Within r²SCAN, Y₄BSe₃ (#65) is found to have a shear modulus of 55 GPa and a Young's modulus of 133 GPa.